With r2SCAN, we obtain for Ga$_{2}$Ru$_{2}$Mg [#127] a reflectance (λ = 450 nm) of 36 %, a reflectance (λ = 550 nm) of 47 %, a reflectance (λ = 633 nm) of 58 % and a reflectance (λ = 650 nm) of 59 %.

With r²SCAN+rVV10, we obtain for ordered CdTe$_{0.25}$Se$_{0.5}$S$_{0.25}$ [#121] a compression modulus of 53 GPa.

Calculations on PuAg$_{3}$I$_{2}$F$_{6}$ [#12] with r²SCAN+U yield a μ_0M_s of 0.13 T.

With OFR2, we obtain for SnHf$_{2}$S$_{4}$Se$_{2}$ [#156] a hole effective mass m$_{h}$* harmonically averaged over directions of 0.332 m_0.

With r2SCAN, we obtain for Bi$_{2}$DyO$_{4}$Cl [#123] an ab-plane effective electron mass of 0.25 m_0 and a conduction-band effective mass along c of 0.45 m_0.

With r2SCAN, we obtain for Ga$_{2}$In$_{3}$Sc$_{2}$N$_{7}$ [#107] (at 6 GPa) an a of 3.171 angstrom, a c lattice constant of 31.20 angstrom, a ρ$_{calc}$ of 7.112 g/cm^3, a mean nearest-neighbor separation of 2.172 angstrom, a minimum distance from Sc to its nearest neighbors of 2.104 angstrom and a maximum first-shell bond length around scandium of 2.314 angstrom.

With r²SCAN+rVV10 with HSE06 band edges, we obtain for N incorporated on the Te sublattice ($\mathrm{N_{Te}}$) in CuYTe$_{2}$ [#156] (site 1b at 1/3 2/3 0.75) a (0/-1) level relative to the valence band maximum of 0.02 eV and a (0/-1) level's depth below the conduction band minimum of 1.10 eV.

With vdW-DF-C09, we obtain for CoSrNaH$_{6}$ [#216] an atomic volume of 10.3 Å³ per atom.

With anisotropic Eliashberg theory in r²SCAN, we obtain for Sc$_{4}$YO [#63] a r2SCAN superconducting critical temperature from the anisotropic Eliashberg equations with any spin–orbit coupling (SOC) correction applied of 0.9 K.

Calculations on Ga$_{2}$YCaAs$_{3}$ [#156] with r²SCAN+rVV10 yield an E$_{form}$ of -1.02 eV per atom.

Calculations on the (100) facet of alpha-sodium monouranate (top layer O, then O and Na) with r2SCAN yield an E$_{SS}$ − E$_{V}$ (filled surface states) of 0.23 eV and an isotropic part of the surface stress tensor (positive for tension) of -0.2 N/m.

Calculations on TiHf$_{2}$Hg [#123] (on the lattice of MgHf2Ti) with r2SCAN (remark: doubtful) yield a density of states within about 0.2 eV of the Fermi energy of 0.809 states/eV per atom.

Calculations on HfZrInC [R3m] with r2SCAN yield a perceptual lightness L* of 73, a CIELAB a* of 1, a CIELAB yellow-blue coordinate b* of 1 and a metric chroma C*$_{ab}$ of 2.

With r2SCAN, we obtain for the (001) facet of GaZnLuO$_{4}$ [#10] a surface energy σ of 0.65 J/m^2.

Calculations on Ta2Pt2Se5Te3 [P3m1] with optB88-vdW yield a density of states within about 0.4 eV of the Fermi energy of 0.472 states/eV per atom.

Calculations on AlTiLa$_{2}$Se$_{6}$ [#225] with AM05 (remark: doubtful: it includes the strain energy of another functional's geometry) yield an E$_{form}$ of -1.18 eV per atom.